Within DFT-HSE06, KGaO2 (potassium metagallate) in I-42d, tetragonal is found to have a volume of the conventional unit cell (Z = 4) of 245.2 Å³ and a volume per atom of 15.32 Å³.

Sc2AlInO6 in R3, rhombohedral was studied in DFT-PBE, where its volume of the conventional unit cell (hexagonal axes) equals 342.6 Å³, its number of formula units Z equals 3 and its volume per atom equals 11.42 Å³.

La2Y2Zn3Ga in R3m was studied in PET-OMat-S (machine-learned potential), where its volume of the conventional unit cell (hexagonal axes) equals 598.8 Å³ and its number of atoms in the cell equals 24.

ReSSe in P3m1, trigonal was studied in PBE+D3(BJ), where its volume of the conventional unit cell equals 213.8 Å³ and its number of atoms in the cell equals 12.

HfZr2SnSe8 in I-4, tetragonal was studied in DFT-PBEsol, where its volume of the conventional unit cell equals 565.4 Å³ and its number of atoms in the cell equals 24.

Cs2AgAuCl6 in C2/m, monoclinic was studied in r2SCAN+rVV10, where its volume of the conventional unit cell equals 1152 Å³, its number of atoms in the cell equals 40 and its volume per atom equals 28.81 Å³.

Within r2SCAN+D4, ZrSiTe (zirconium silicon telluride) in P4/nmm, tetragonal is found to have a volume of the conventional unit cell (Z = 2) of 135.6 Å³.

CoNiRu4 in P4/mmm, tetragonal was studied in DFT-HSE06, where its volume of the conventional unit cell (6 atoms) equals 73.88 Å³.

Within vdW-DF-cx, ScSbO3 in R-3, rhombohedral is found to have a volume of the conventional unit cell (hexagonal axes) of 480.6 Å³, a number of formula units Z of 6 and a volume per atom of 16.02 Å³.

Within HISS, CaZr2SeO8 in Cmmm is found to have a volume of the conventional unit cell (24 atoms) of 284.1 Å³.

Within DFT-r2SCAN, HfTi2Ni3PdAs4 in Pm, monoclinic is found to have a volume of the conventional unit cell (11 atoms) of 169.9 Å³.

Within r2SCAN+rVV10, KInSb4 in Fdd2 is found to have a volume of the conventional unit cell of 1622 Å³ and a number of atoms in the cell of 48.